{"compound": "CaGa2As2", "space_group": "R-3m", "method": "r2SCAN+rVV10", "magnetization M [Bohr magnetons per atom]": 0.00}
{"compound": "CaCu3Co4O12", "space_group": "Im-3", "method": "r2SCAN+U", "magnetization M [Bohr magnetons per atom]": 0.02}
{"compound": "YMg2InTe4", "space_group": "R3m", "method": "r2SCAN+rVV10", "magnetization M [Bohr magnetons per atom]": 0.00}
{"compound": "Ca2GaSiI", "space_group": "R3m", "method": "r2SCAN+rVV10", "magnetization M [Bohr magnetons per atom]": 0.00}
{"compound": "K2Mg2Si2O7", "space_group": "P-31m", "method": "r2SCAN meta-GGA", "magnetization M [Bohr magnetons per atom]": 0.00}
{"compound": "La2CrRhO6", "space_group": "I4/m", "method": "DFT (PBE)", "magnetization M [Bohr magnetons per atom]": 0.30}
{"compound": "RbUO3Cl", "space_group": "C2/m", "method": "r2SCAN meta-GGA", "magnetization M [Bohr magnetons per atom]": 0.00}
{"compound": "Co4SiP", "space_group": "P4/mmm", "method": "r2SCAN meta-GGA", "magnetization M [Bohr magnetons per atom]": 0.00}
{"compound": "BaPdCl4", "space_group": "I4/mcm", "method": "r2SCAN+rVV10", "magnetization M [Bohr magnetons per atom]": 0.00}
{"compound": "Nb3WO8", "space_group": "P1", "method": "r2SCAN meta-GGA", "magnetization M [Bohr magnetons per atom]": 0.05}
{"compound": "RbYMnTe3", "space_group": "Cmcm", "method": "r2SCAN+rVV10", "magnetization M [Bohr magnetons per atom]": 0.00}
{"compound": "Li2RhIr", "space_group": "Pnma", "method": "r2SCAN+rVV10", "magnetization M [Bohr magnetons per atom]": 0.00}